CoPt2NiAl4 in Pmmm was studied in PBEsol+DMFT, where its electronic specific heat coefficient C$_{el}$/T equals 15.816 mJ/(mol K²).
Within r²SCAN, Hf1 Pd1 Pt1 in P$\bar{3}$m1, No. 164 is found to have an energy above hull (E$_{hull}$) of 69 meV atom⁻¹, an E$_{coh}$ of 6.37 eV atom⁻¹, an electronic density of states at the Fermi level N(E$_F$) of 0.51 per eV per atom, an unenhanced Sommerfeld coefficient γ of 3.63 mJ/(mol K²), a crystal density of 15.59 g/cm3 and a formation energy E$_f$ calculated with spin–orbit coupling (SOC) of -0.978 eV atom⁻¹.
thallium gallium diselenide (TlGaSe2) in I4/mcm, No. 140 was studied in r²SCAN+rVV10, where its vib. entropy (50 K) equals 42.0 J/(mol K), its vib. entropy (100 K) equals 85.6 J/(mol K), its vib. entropy (200 K) equals 144.4 J/(mol K), its vib. entropy (298 K) equals 182.0 J/(mol K), its vib. entropy (600 K) equals 250.0 J/(mol K) and its vib. entropy (1000 K) equals 300.8 J/(mol K).
Within r²SCAN+rVV10, La5 Rh1 Se4 in I4/mmm, No. 139 is found to have an energy above hull (E$_{hull}$) of 31 meV atom⁻¹, an E$_{coh}$ of 5.72 eV atom⁻¹, an electronic density of states at the Fermi level N(E$_F$) of 0.61 per eV per atom, an unenhanced Sommerfeld coefficient γ of 14.3 mJ/(mol K²) and a crystal density of 6.64 g/cm3.
Within PBEsol+DMFT, Ag1 N2 Si1 Ti4 in P$\bar{6}$m2, No. 187 is found to have an electronic specific heat coefficient C$_{el}$/T of 10.408 mJ/(mol K²).
CuCr2O4 in I41/amd was studied in r²SCAN+U, where its isochoric molar heat capacity at 50 K equals 14.0 J/(mol K), its isochoric molar heat capacity at 100 K equals 41.3 J/(mol K), its isochoric molar heat capacity at 200 K equals 95.9 J/(mol K), its isochoric molar heat capacity at 298 K equals 128.8 J/(mol K), its isochoric molar heat capacity at 600 K equals 161.0 J/(mol K) and its isochoric molar heat capacity at 1000 K equals 169.4 J/(mol K). As measured, it has a heat capacity of 148.08 J/(mol K) (298 K).
Within r²SCAN, double perovskite Sr$_2$ZnUO$_6$ is found to have an isochoric molar heat capacity at 50 K of 46 J/(mol K), an isochoric molar heat capacity at 100 K of 110 J/(mol K), an isochoric molar heat capacity at 200 K of 180 J/(mol K), an isochoric molar heat capacity at 298 K of 210 J/(mol K), an isochoric molar heat capacity at 600 K of 238 J/(mol K) and an isochoric molar heat capacity at 1000 K of 245 J/(mol K).
Within r²SCAN, Ge1 In3 O6 in Cmc2$_1$, No. 36 is found to have an isochoric molar heat capacity at 50 K of 40 J/(mol K), an isochoric molar heat capacity at 100 K of 96 J/(mol K), an isochoric molar heat capacity at 200 K of 169 J/(mol K), an isochoric molar heat capacity at 298 K of 203 J/(mol K), an isochoric molar heat capacity at 600 K of 235 J/(mol K) and an isochoric molar heat capacity at 1000 K of 244 J/(mol K).
BaCaGe in Pnma was studied in r²SCAN, where its vib. entropy (50 K) equals 22.2 J/(mol K), its vib. entropy (100 K) equals 55.8 J/(mol K), its vib. entropy (200 K) equals 101.4 J/(mol K), its vib. entropy (298 K) equals 130.2 J/(mol K), its vib. entropy (600 K) equals 181.5 J/(mol K) and its vib. entropy (1000 K) equals 219.6 J/(mol K).
Within r²SCAN, Ni3 Pt1 Si4 in P2$_1$/m, No. 11 is found to have an isobaric heat capacity at 300 K of 180.0 J/(mol K), a mass-specific heat capacity at 300 K of 0.373 kJ/(kg K) and an electronic contribution to the heat capacity of 1.6 J/(mol K).
Within r²SCAN, quasi-harmonic to first order, at constant pressure, with the electrons' part, if any, C2 Mn1 Pa1 in P4/nmm, No. 129 is found to have a heat capacity at constant pressure at 300 K (r2SCAN) of 79.2 J/(mol K).
hexagonal C40 titanium disilicide (TiSi2) (+0.5% uniaxial strain along [1-100]) was studied in PBEsol+DMFT, where its electronic specific heat coefficient C$_{el}$/T equals 3.183 mJ/(mol K²). Experiment gives unstrained TiSi2 (face-centred orthorhombic, Fddd) a Sommerfeld coefficient of 3.36 mJ/(mol K²) (single crystal, low-temperature heat capacity).
Ag1 Ca3 Sn12 in P4/mmm, No. 123 was studied in r²SCAN, where its energy above hull (E$_{hull}$) equals 122 meV atom⁻¹, its E$_{coh}$ equals 3.20 eV atom⁻¹, its electronic density of states at the Fermi level N(E$_F$) equals 0.37 per eV per atom, its unenhanced Sommerfeld coefficient γ equals 13.9 mJ/(mol K²), its crystal density equals 6.52 g/cm3 and its formation energy E$_f$ calculated with spin–orbit coupling (SOC) equals -0.187 eV atom⁻¹.
Mo1 Ta1 Ti1 W1 in F$\bar{4}$3m, No. 216 was studied in PET-OMAD-S (machine-learned potential), where its min. optical phonon freq. at Γ (imag. as negative) equals 129.8 cm^-1, its mean coefficient of linear thermal expansion at T = 300 K equals 7.133 10⁻⁶/K, its Grüneisen constant γ at 300 K equals 1.702, its isobaric heat capacity C$_p$ at T = 300 K equals 95.56 J/(mol K) and its entropy at 298.15 K equals 136.96 J/(mol K).
Within r²SCAN, Pt2Ge3 in Pnma is found to have an energy above hull (E$_{hull}$) of 0.0 meV atom⁻¹, an E$_{coh}$ of 5.01 eV atom⁻¹, an electronic density of states at the Fermi level N(E$_F$) of 0.21 per eV per atom, an unenhanced Sommerfeld coefficient γ of 2.50 mJ/(mol K²), a crystal density of 11.47 g/cm3 and a formation energy E$_f$ calculated with spin–orbit coupling (SOC) of -0.388 eV atom⁻¹.
Within r²SCAN, harmonic, at constant volume, L12 CoNi$_3$ in Pm$\bar{3}$m, No. 221 is found to have an isochoric heat capacity at 298 K from r2SCAN harmonic lattice dynamics of 91.6 J/(mol K).